| Formula | Symmetry | Theory | Result |
|---|---|---|---|
| Ba2 Ni2 O5 | C2, monoclinic | r2SCAN meta-GGA | unit-cell volume (54 atoms) 749.0 Å³ |
| Cu2 Pt1 Sc1 | Pmmn, orthorhombic | r2SCAN meta-GGA | unit cell volume 116.6 Å³; number of atoms in the cell 8 |
| C2 Gd1 W1 | Pnma, orthorhombic | r2SCAN meta-GGA | unit cell volume (16 atoms) 212.3 Å³ |
| PtS | P42/mmc | PET-MAD-S 1.6 (machine-learned potential) | volume of the unit cell 74.53 Å³; number of atoms in the cell 4 |
| LiSe | P-1 | BEEF-vdW | cell volume 86.19 Å³; number of atoms in the cell 4 |
| Ge1 O1 Sn1 | P2_1/m, monoclinic | r2SCAN+rVV10 | cell volume 1471 Å³; number of atoms in the cell 78 |
| C3 Hf1 Ti2 | P3m1, trigonal | DFT (PBEsol) | unit cell volume 82.60 Å³; number of atoms in the cell 6 |
| ordered Ba0.25Sr0.75Au2AlSn | I4mm, tetragonal | DFT (PBEsol) | cell volume V 915.7 Å³; number of atoms in the cell 40 |
| Cu1 Sn1 Y1 | P6_3mc, hexagonal | r2SCAN+rVV10 | unit cell volume 127.4 Å³; number of atoms in the cell 6 |
| Al1 Ru6 Ti1 | Pmm2, orthorhombic | PET-OMat-S (machine-learned potential) | unit-cell volume 112.8 Å³; number of atoms in the cell 8 |
| In1 Se3 Tl2 | C2/c, monoclinic | r2SCAN+rVV10 | unit cell volume (Z = 4) 654.0 Å³; volume per atom 27.25 Å³ |
| Fe2 S4 V1 | Pm, monoclinic | PET-OMat-S (machine-learned potential) | cell volume V 224.8 Å³; number of atoms in the cell 14; volume per atom 16.05 Å³ |
| ordered FeAl0.5Ga0.5F5 | C2/m, monoclinic | SevenNet-0 (machine-learned potential) | conventional cell volume (28 atoms) 358.7 Å³ |
| Au1 Nb1 Pt1 | Cmcm, orthorhombic | r2SCAN meta-GGA | unit cell volume 200.5 Å³; number of atoms in the cell 12 |
| Li2 Mn2 Se6 Ti1 | P-31m, trigonal | r2SCAN meta-GGA | unit-cell volume 222.2 Å³; number of formula units Z 1 |
| GeSiO4 | I41md | DFT (PBEsol) | unit-cell volume 207.2 Å³; number of formula units Z 4; volume per atom 8.634 Å³ |
| Be1 Mg5 Ni1 Se8 | Immm, orthorhombic | DFT (PBEsol) | unit cell volume (30 atoms) 599.3 Å³ |
| Ge1 Si1 Zr1 | Cmcm, orthorhombic | DFT (PBEsol) | unit cell volume (Z = 4) 204.4 Å³; volume per atom 17.03 Å³ |
| Ag4 In2 Sc1 Ti5 | I4/mmm, tetragonal | r2SCAN meta-GGA | volume of the conventional unit cell 438.6 Å³; number of atoms in the cell 24 |
| Ge3 Nb4 V1 | I4/mcm, tetragonal | DFT (PBEsol) | volume of the unit cell 501.6 Å³; number of atoms in the cell 32 |
| Ag4 In1 La1 | Cmmm, orthorhombic | HSE06 hybrid DFT | volume of the conventional unit cell 267.8 Å³; number of formula units Z 2 |
| Co5 Cu1 | P-6m2, hexagonal | PET-OMat-S (machine-learned potential) | unit cell volume (6 atoms) 65.88 Å³ |
| H6 O6 P3 Sc1 | R-3, rhombohedral | r2SCAN meta-GGA | cell volume V (hexagonal axes) 1105 Å³; number of atoms in the cell 96 |
| C2 O5 Rh1 | R32, rhombohedral | r2SCAN+rVV10 | cell volume V (hexagonal axes, Z = 18) 1976 Å³ |
| Ga2 In1 Lu1 O6 | P-3m1, trigonal | PBE+D3 | unit cell volume 120.9 Å³; number of formula units Z 1 |
| Ag1 Ca2 Pt1 | Fm-3m, cubic | r2SCAN meta-GGA | unit cell volume (16 atoms) 360.5 Å³ |
| cubic perovskite RbSrCl3 | - | r2SCAN+rVV10 | volume of the conventional unit cell 176.1 Å³; number of atoms in the cell 5 |
| Ir2 Pt1 Sn3 Y3 | P-62m, hexagonal | r2SCAN meta-GGA | unit cell volume 191.2 Å³; number of formula units Z 1 |
| CdHgAsI | R3m | DFT (PBEsol) | volume of the conventional unit cell (hexagonal axes) 402.2 Å³; number of atoms in the cell 12 |
| B1 Hg2 Pd6 | Fm-3m, cubic | r2SCAN meta-GGA | volume of the unit cell (Z = 4) 549.4 Å³ |
| Au3 Ca6 Cu1 | P2_1/m, monoclinic | r2SCAN meta-GGA | cell volume 572.2 Å³; number of formula units Z 2 |
| Pd8 S1 Te1 | P-4, tetragonal | r2SCAN meta-GGA | cell volume 160.3 Å³; number of formula units Z 1; volume per atom 16.03 Å³ |